Calculated properties

trigonal Pt₃CuSn₄ (P-3m1, #164) | DFT (r2SCAN) | modulus of rigidity 41 GPa | Young's modulus 111 GPa
orthorhombic PtF₄(110)/trigonal SnSe₂(0001) interface | r²SCAN+rVV10 | ideal work of separation (W_sep) 0.272 J/m2 | shortest interfacial contact distance 2.81 Å | interface dipole potential step ΔV 1.94 eV
C3HClS3 (P21/c) | r²SCAN+rVV10 | size of the Cl NMR quadrupolar coupling CQ 74.9 MHz | highest ν_NQR(Cl) 37.5 MHz
trigonal Ni₄B₂S₆O₂₅ (P-3, #147) | r²SCAN+U | density 3.45 g/cm^3 | formation energy ΔEcp relative to the most competing phases -12 meV atom⁻¹
rhombohedral SrSnO₃ (R-3, #148) | r²SCAN shifted to the HSE06 gap | n⊥c (λ = 589 nm) 1.88 | index of refraction along c at a wavelength of 589 nm 1.85
monoclinic NiPdSn (P2₁/m, #11) | DFT (r2SCAN) | worst-axis resistivity scaling figure of merit ρ0 × λ 20.0 ×10⁻¹⁶ Ω m²
monoclinic Ag₃Ni(PO₄)₂ (C2/m, #12) | r²SCAN+U | ωp 1.27 eV | root-mean-square Fermi velocity 1.72 ×10⁵ m/s | interconnect figure of merit ρλ 55.4 ×10⁻¹⁶ Ω m² | lowest plasma frequency ωp 0.93 eV | maximum plasma frequency 1.62 eV | ρλ product along the best axis 36.3 ×10⁻¹⁶ Ω m²
trigonal CaI₂(0001) on rhombohedral Al₄C₃(0001) | r²SCAN+rVV10 with HSE06 band edges | valence band discontinuity ΔEv (positive if higher in the film) -2.27 eV | conduction band discontinuity ΔEc (positive if higher in the film) -0.136 eV